First-principles data

Compound  Symmetry  Functional  Remark  Total magnetic moment per formula unit [μB]
LuCoC2  Amm2  rVV10  -  0.00
hexagonal Zr-Mn-Ga-Sn compound ZrMn$_{6}$GaSn$_{5}$  #187  optPBE-vdW  other calculations of this phase find no net moment  12.96
aragonite CaCO3  Pnma  r²SCAN+rVV10  -  0.00
hexagonal lithium platinum phosphide (LiPt$_{3}$P)  #189  DFT-r2SCAN  -  0.00
Ni3Zn4  P63/m  DFT-r2SCAN  -  0.00
MgCuSb  I-4c2  DFT-r2SCAN  -  0.00
trigonal sodium iron antimonide (NaFe$_{12}$Sb$_{6}$)  #162  DFT-r2SCAN  -  31.41
tetragonal cerium chromium nitride (Ce$_{3}$Cr$_{2}$N$_{6}$)  #139  DFT-r2SCAN  -  0.00
rhombohedral potassium magnesium aluminum iodide (K$_{24}$Mg$_{3}$AlI$_{32}$)  #160  r²SCAN+rVV10  -  0.00
tetragonal rubidium silver yttrium fluoride (Rb$_{2}$AgYF$_{6}$)  #87  DFT-r2SCAN  -  0.00
orthorhombic strontium cadmium germanide (SrCdGe)  #62  DFT-r2SCAN  -  0.00
orthorhombic NdAsS  #62  DFT-PBE  4f moments left out  0.00
monoclinic Tl$_{3}$BS$_{3}$  #11  r²SCAN+rVV10  -  0.00
rhombohedral magnesium vanadium sulfide (Mg$_{3}$VS$_{4}$)  #166  r²SCAN+rVV10  -  0.00
ZnAu2GeS4  P-4, #81  DFT-r2SCAN  -  0.00
tetragonal tantalum iridium aluminum antimonide (Ta$_{3}$Ir$_{4}$Al$_{2}$Sb$_{3}$)  #111  r²SCAN+rVV10  -  0.00
monoclinic CuHgSe$_{2}$O$_{6}$  #14  DFT (LDA)  in its own antiferromagnetic order  0.00
rhombohedral platinum boride (PtB)  #166  DFT-r2SCAN  -  0.00
NaCaBi  P63/mmc  DFT-PBE  -  0.00
tetragonal Y$_{5}$SiTe$_{4}$  #87  r²SCAN+rVV10  -  0.00
orthorhombic magnesium cadmium telluride (MgCd$_{2}$Te$_{3}$)  #36  DFT-r2SCAN  -  0.00
cubic perovskite TlMnCl3  Pm-3m  HSE06+D3  -  0.00
K2NiF4-type CoK$_{2}$F$_{4}$  #139  DFT-r2SCAN  -  0.00
rhombohedral zirconium tantalum nitride (Zr$_{6}$TaN$_{7}$)  #148  DFT-r2SCAN  -  0.00